According to PET-MAD-S 1.6 (machine-learned potential), Nb2W2Mo3 (C2/m) has a cell volume (14 atoms) of 229.7 Å³ and a volume per atom of 16.40 Å³.
According to DFT-PBEsol, CMoNTi (I$\bar{4}$m2, no. 119) has a cell volume (16 atoms) of 156.0 Å³.